With r2SCAN, we obtain for amorphous Al48Si40Sc6Ti6 oxynitride with 30% N (remark: a learned potential made the glass) a formation energy of -2.464 eV atom⁻¹. With r2SCAN, we obtain for amorphous Si43Al23Sc23Y11 oxynitride with 26% N (remark: a learned potential made the glass) a formation energy of -2.707 eV atom⁻¹. With r2SCAN+D3, we obtain for amorphous Ge28Si10Ga5Te29.1S27.9 (remark: a learned potential made the glass) a formation energy of -0.210 eV atom⁻¹. With r2SCAN+D3, we obtain for non-crystalline Te0.43As0.27Ge0.2Si0.1 (remark: a learned potential made the glass) a formation energy of 0.070 eV atom⁻¹. With r2SCAN, we obtain for non-crystalline Si0.74Y0.21Ti0.05O1.9 (remark: a learned potential made the glass) a formation energy of -3.092 eV atom⁻¹. With r2SCAN, we obtain for amorphous Si90Sr10 oxynitride with 35% N (remark: a learned potential made the glass) a formation energy of -2.200 eV atom⁻¹. With r2SCAN, we obtain for non-crystalline silicon aluminum yttrium oxynitride (Si0.46Al0.37Y0.17O1.554N0.117) (remark: a learned potential made the glass) a formation energy of -2.999 eV atom⁻¹. Calculations on non-crystalline Te0.47Ge0.35Ga0.1Si0.08 with r2SCAN+D3 (remark: a learned potential made the glass) yield a formation energy of 0.018 eV atom⁻¹.